## Ag₃Au₈Zn₂ (Cmmm)
r2SCAN results
permittivity at 633 nm (ε1): -17
permittivity at 633 nm (ε2): 10

## LaMg₂Ni₂ (I4/mmm)
r2SCAN results
elastic constant (C11): 89.5 GPa
elastic constant (C12): 52.4 GPa
elastic constant (C13): 53.3 GPa
elastic constant (C33): 111 GPa
elastic constant (C44): 14.9 GPa
elastic constant (C66): 26.9 GPa

## SrAu₂BiSb (P2₁/m)
r2SCAN+rVV10 results
states at the Fermi level: 0.22 per eV per atom

## Tl₉ScTe₆ (I4/m)
r2SCAN+rVV10 results
energy above hull: 2 meV/atom
cohesive energy: 3.05 eV/atom
density: 8.67 g/cm³
formation energy with spin-orbit coupling: -0.466 eV/atom

## Ba₂AgF₆ (Cmce)
r2SCAN results
remark: has imaginary modes; without LO-TO splitting
top optical phonon: 464 cm⁻¹

## Ca₅Au₂Sb (I4/mcm)
r2SCAN results
elastic constant (C11): 69.9 GPa
elastic constant (C12): 24.3 GPa
elastic constant (C13): 30.5 GPa
elastic constant (C33): 46.4 GPa
elastic constant (C44): 23.8 GPa
elastic constant (C66): 21.4 GPa

## Si₂PN₃ (P2₁)
PBEsol results
volume: 10.7 Å³ per atom

## TlSr₂CaCu₂O₇ (P4/mmm)
r2SCAN results
colour CIELAB (L*): 48
colour CIELAB (a*): -3
colour CIELAB (b*): -10
colour CIELAB (C*): 11

## La₂CuTiS₅ (Cmc2₁)
r2SCAN results
mean phonon frequency (La): 110 cm-1
mean phonon frequency (Cu): 132 cm-1
mean phonon frequency (Ti): 195 cm-1
mean phonon frequency (S): 240 cm-1

## Sc₆NiGe₂ (P6̄2m)
r2SCAN results
field gradient Vzz (Ni): 5.99 ×10²¹ V/m²
field gradient's asymmetry (Ni): 0.00
quadrupole coupling size (Ni): 23.4 MHz
highest NQR line (Ni): 11.7 MHz
field gradient Vzz (Ge): 4.03 ×10²¹ V/m²
field gradient's asymmetry (Ge): 0.00

## SrCa(O₂)₂ (C2)
r2SCAN results
largest shear thickness coupling k2: 0.2 %
largest clamped film e31f: 0.06 C/m²
largest harvesting figure: 0 GPa

## Ga₆ScAlO₁₂ (R3̄)
r2SCAN results
highest zone-centre vibration of the computed cell: 739.6 cm⁻¹
energy of mixing from Ga3ScO6 and Ga3AlO6 in the R-3 structure: -8.666 meV/atom

## SrHg₂In₂ (I4/mmm)
LAK results
density of states within about 0.2 eV of the Fermi level: 0.344 states/eV per atom

## Li₇Ba₂ (R3̄m)
r2SCAN results
volume: 31.6 Å³ per atom

## Ba2Mg2Zn (C2/c)
r2SCAN results
resistivity times mean free path along worst axis: 48.3 ×10⁻¹⁶ Ω m²
spin polarisation of current: 8 %

## NaY₂OsO₆ (P2₁/c)
r2SCAN results
volume: 12.3 Å³ per atom